With PET-OMat-S (machine-learned potential), we obtain for Ge$_{2}$Hg$_{5}$Ni$_{8}$Zn [Amm2, orthorhombic] a formation enthalpy of 0.12 eV/atom.
With DFT (LDA), we obtain for Cd$_{4}$SSe$_{2}$Te [R3m, rhombohedral] a formation enthalpy of -0.46 eV/atom.
With MACE-MPA-0 (machine-learned potential), we obtain for Al$_{2}$CoCu$_{2}$Ir [C2/m, monoclinic] (remark: doubtful: the cells may differ in a second way, such as a distortion that only some of them made, so their differences needn't come from the stated change) a formation enthalpy of -0.27 eV/atom.
Calculations on A15 AuTa$_{3}$ [Pm-3n, cubic] with hybrid DFT (HSE06) (remark: doubtful: it includes the strain energy of another functional's geometry) yield a formation enthalpy of -0.05 eV/atom.
Calculations on CrLiNaSe$_{4}$Ti [P2, monoclinic] (2 + 2 superlattice) with MACE-MPA-0 (machine-learned potential) yield a formation enthalpy of -0.99 eV/atom.
With DFT (r2SCAN), we obtain for GeS$_{4}$Zn$_{2}$ [Pmn2$_{1}$, orthorhombic] a formation enthalpy of -0.72 eV/atom.
Calculations on Ca$_{4}$Mg$_{2}$Zn$_{3}$ [C2/m, monoclinic] with DFT (r2SCAN) yield a formation enthalpy of -0.11 eV/atom.
With vdW-DF, we obtain for Cu$_{2}$GaGeLa$_{2}$ [P-6m2, hexagonal] (remark: doubtful: it includes the strain energy of another functional's geometry) a formation enthalpy of -0.51 eV/atom.